Computed values

At the r2SCAN + spin-orbit coupling level, Cs2AgCrI6 (cesium silver chromium iodide) in Fm-3m, #225 shows an orbital moment of Cr for c-axis magnetisation of 0.051 μ_B and an orbital moment μ_L of Cr for spins parallel to the a axis of 0.048 μ_B.
At the r2SCAN + spin-orbit coupling level, intermetallic Ca3Ni8Pt in R-3m, #166 shows an orbital moment of Pt for c-axis magnetisation of 0.019 μ_B and an orbital moment μ_L of Pt for spins parallel to the a axis of 0.021 μ_B.
According to r2SCAN + spin-orbit coupling, intermetallic Hf3Mn2Fe in P4/mmm, #123 has an orbital moment of Mn for c-axis magnetisation of -0.035 μ_B, an orbital moment of Fe for c-axis magnetisation of 0.016 μ_B, an orbital moment μ_L of Mn for spins parallel to the a axis of -0.034 μ_B and an orbital moment μ_L of Fe for spins parallel to the a axis of 0.004 μ_B.
At the r2SCAN + spin-orbit coupling level, MoCr3La2Sr2O12 in C2/m, #12 shows an orbital moment of Mo with magnetisation in the [0.72 0 1] direction of -0.078 μ_B and an orbital magnetic moment of molybdenum with spins along the b axis of -0.051 μ_B.
According to r2SCAN + spin-orbit coupling, FeCoB (iron cobalt boride) in Fmmm, #69 has an orbital moment μ_L of Co for spins parallel to the a axis of 0.051 μ_B and an orbital moment of Co for c-axis magnetisation of 0.040 μ_B.
At the r2SCAN + spin-orbit coupling level, intermetallic MnRhPdCu in Pma2, #28 shows an orbital moment of Rh for c-axis magnetisation of -0.001 μ_B.
According to r2SCAN + spin-orbit coupling, intermetallic Hf2Fe3Zn in P6_3/mmc, #194 has an orbital moment μ_L of Fe for spins parallel to the a axis of 0.051 μ_B.
At the r2SCAN + spin-orbit coupling level, ZrCrCo4 in F-43m shows an orbital moment μ_L of Zr for spins parallel to the a axis of -0.010 μ_B, an orbital moment μ_L of Cr for spins parallel to the a axis of -0.021 μ_B and an orbital moment μ_L of Co for spins parallel to the a axis of 0.085 μ_B.
At the r2SCAN + spin-orbit coupling level, intermetallic CoIr in Pmmn, #59 shows an orbital moment of Co for c-axis magnetisation of 0.087 μ_B.
According to r2SCAN + spin-orbit coupling, Ru2VGe (ruthenium vanadium germanide) in P4/mmm, #123 has an orbital moment of V for c-axis magnetisation of -0.016 μ_B and an orbital moment μ_L of V for spins parallel to the a axis of -0.006 μ_B.
According to r2SCAN + spin-orbit coupling, intermetallic VPd14Ag in P4/mmm, #123 has an orbital moment of V for c-axis magnetisation of -0.001 μ_B.
At the r2SCAN + spin-orbit coupling level, intermetallic FeNi2Ir3 in C2/m, #12 shows an orbital magnetic moment of iron with spins along the b axis of 0.073 μ_B.
At the r2SCAN + spin-orbit coupling level, intermetallic NbCo8 in I4/mmm, #139 shows an orbital moment μ_L of Nb for spins parallel to the a axis of -0.012 μ_B.
According to r2SCAN + spin-orbit coupling, YCoPdSi2 (yttrium cobalt palladium silicide) in I-4m2, #119 has an orbital moment of Co for c-axis magnetisation of 0.052 μ_B and a μ_orb of Co (spins ∥ [1 −1 0]) of 0.049 μ_B.
According to r2SCAN + spin-orbit coupling, Sr3Ti2VO8 in P-3m1 has an orbital moment μ_L of V for spins parallel to the a axis of -0.025 μ_B.
According to r2SCAN + spin-orbit coupling, Cu4CrS4 (copper chromium sulfide) in I-42m, #121 has an orbital moment of Cr for c-axis magnetisation of -0.050 μ_B and an orbital moment μ_L of Cr for spins parallel to the a axis of -0.044 μ_B.